{"formula": "Fr2Mg2Po3", "sg": "C2/m", "xc": "r2SCAN+SOC", "r2SCAN E_g w/ SOC [eV]": 0.82}